First-principles data

Formula; Symmetry; System; Functional; Frequency below which heat is carried in 100 nm grains (50%) [cm-1]; Frequency below which heat is carried in 100 nm grains (90%) [cm-1]
PdAu2F8; P21/c; at 600 K; DFT (r2SCAN); 37; 119
Bi2W2O9; Pbcn; at 600 K; DFT (r2SCAN); 104; 744
BaMn2AsP; I4mm; at 300 K; DFT (r2SCAN); 70; 166
Ca3AlP3; Pnma; temp. 600 K; DFT (r2SCAN); 84; 208
C22H12MnO8; P-1; temp. 300 K; r2SCAN+rVV10; 53; 254
Cu4FeGe2S7; C2; temp. 300 K; DFT (r2SCAN); 50; 85
CuCoSnS4; Imma; temp. 300 K; DFT (r2SCAN); 61; 215
FeInF6; P-31c; temp. 300 K; r2SCAN+U; 63; 158
Cu3MgFe2O8; R-3m; temp. 600 K; r2SCAN+U; 101; 238
Ga4SnSb2Se; I-42m; at 300 K; r2SCAN+rVV10; 56; 108
Tb2OSeF2; P63/m; at 600 K; DFT (r2SCAN); 61; 148
PtSeS; P3m1; temp. 600 K; r2SCAN+rVV10; 82; 130